tetragonal magnesium fluoride, p-type conduction / HSE06 + SOC / Seebeck coefficient at 600 K (doping 1e+18 per cm³): 736 μV/K / Seebeck coefficient at 600 K (doping 1e+19 per cm³): 538 μV/K / Seebeck coefficient at 600 K (doping 1e+20 per cm³): 342 μV/K / Seebeck coefficient at 600 K (doping 1e+21 per cm³): 166 μV/K
HgAg$_{2}$SiS$_{4}$ (Pmn2$_{1}$, #31), Zn$_{\mathrm{Hg}}$, 1 out of 4 / PBE0-1/3 / theoretical widest gap near the Fermi level: 3.209 eV / theoretical gap between filled and empty levels: 3.209 eV
Nb$_{2}$TaTe$_{6}$ (Cm, #8) / r2SCAN+rVV10 / exfoliation energy: 27.9 meV/Å² / exfoliation energy: 111 meV/atom / layer states at Fermi level: 0.53 per eV per atom / layer step in vacuum level: 0.02 eV / layer thickness between outermost nuclei: 3.98 Å
Hg$_{4}$Te$_{3}$S (R3m, #160) / r2SCAN+rVV10 / bulk modulus: 46 GPa
CuBaSe$_{2}$, (001) thin film, slab thickness of about 9 Å, indexed in the ordered cell, Se atoms nearest the surface replaced with S / r2SCAN / density of states within about 0.2 eV of the Fermi level: 0.306 states/eV per atom
LiBaPuBr6 (P-31c) / r2SCAN+U / other spins edge below the valence band top: 1.06 eV / other spins edge above the conduction band bottom: 1.69 eV
Li2(OH)I (Pnma) / r2SCAN / quadrupole coupling size (O): 7.73 MHz / highest NQR line (O): 2.32 MHz / field gradient Vzz (H): 4.27 ×10²¹ V/m² / field gradient's asymmetry (H): 0.00 / quadrupole coupling size (H): 0.295 MHz / highest NQR line (H): 0.221 MHz
TiAlYO$_{5}$ (Pbam, #55), evaluated at temperature T = 300 K / r2SCAN / lattice thermal conductivity (a): 5.4 W/(m K) / lattice thermal conductivity (b): 8.2 W/(m K) / lattice thermal conductivity (c): 7.9 W/(m K)
TaTiO$_{4}$ (Cmm2, #35) / r2SCAN+U / magnetic moment: 0.00 μB/atom
Al$_{3}$ScN$_{4}$ (Cm, #8) / r2SCAN / highest polar longitudinal frequency: 869 cm-1
CaC$_{2}$ (calcium carbide) (R$\bar{3}$m, #166) / r2SCAN+rVV10 / magnetic moment: 0.00 μB/atom
TiHfSi$_{2}$ (Pmn2$_{1}$, #31) / r2SCAN / mean Bader basin volume (Hf): 14.4 Å³ / mean Bader basin volume (Ti): 10.8 Å³ / mean Bader basin volume (Si): 19.1 Å³
Au$_{2}$SrGeS$_{4}$ (I222, #23) / r2SCAN+rVV10 and r2SCAN / largest harvesting figure: 7.4 GPa
Sn$_{2}$Zn$_{2}$As$_{3}$Sb (C2, #5), (001) in-plane biaxial strain of -0.8% / SG4 / lowest optical phonon at the zone centre (negative if imaginary): 47.04 cm⁻¹
SnMn$_{3}$O$_{8}$ (R$\bar{3}$m, #166) / HSE06 / theoretical band gap: 3.58 eV
SiC, Ni migration by the interstitial mechanism, 3C, charge 0 / HSE06 (remark: this method missed its lab check) / migration barrier (in all three dimensions): 2.30 eV
Pu$_{2}$UYN$_{4}$ (P2/m, #10) / r2SCAN / formation energy: -1.69 eV/atom
LaAsSe3 (Pnma) / r2SCAN / electron mass (along b): 0.18 m_e / electron mass (along c): 1.2 m_e / electron mass (along a): 2.1 m_e
altaite (lead telluride) / r2SCAN+rVV10 / energy above hull: 0.0 meV/atom / cohesive energy: 3.29 eV/atom / density: 8.13 g/cm³ / formation energy with spin-orbit coupling: -0.394 eV/atom [measured: cohesive energy = 465 kJ/mol, or 2.41 eV per atom (heats of formation), density = 8.2 g/cm³ (altaite, specific gravity), formation enthalpy = -68.6 kJ/mol, or -0.355 eV/atom (altaite, 298.15 K)]
Au$_{2}$Sr$_{2}$Ge (C2/m, #12) / r2SCAN / electrons per atom (filled shells, Au 5d): 9.8 / band centre from the Fermi level (filled shells, Au 5d): -4.55 eV / electrons per atom (filled shells, Ge 4s): 1.7 / band centre from the Fermi level (filled shells, Ge 4s): -8.15 eV / electrons per atom (filled shells, Ge 4p): 3.7 / band centre from the Fermi level (filled shells, Ge 4p): -2.08 eV
SrMnO2I (Cmcm) / r2SCAN + SOC / orbital moments (spins along b, I): 0.000 μB
CuNiBaSi (P$\bar{6}$m2, #187) / r2SCAN / states at the Fermi level: 0.54 per eV per atom
HfV2MoO6 (R3) / r2SCAN+U / energy above hull: 65 meV/atom / density: 6.88 g/cm³ / formation energy with spin-orbit coupling: -2.683 eV/atom
SnK$_{2}$SbCl (P3m1, #156), temperature: 300, bands: hse06, carriers: electrons, doping: 19 / AMSET without the carriers' screening of phonons (r2SCAN's bands fitted to HSE06's, with spin-orbit coupling) / mobility of electrons at 300 K by AMSET: 394 cm²/(V s) / mobility of electrons at 300 K by AMSET along the second-best axis: 560 cm²/(V s) / share of polar phonons in the pure crystal's scattering of electrons at 300 K: 91 % / rate at which polar phonons scatter electrons in the pure crystal at 300 K: 29.4 per ps / mobility with 10¹⁹ electrons per cm³ at 300 K by AMSET: 151 cm²/(V s) / conductivity with 10¹⁹ electrons per cm³ at 300 K by AMSET: 242 S/cm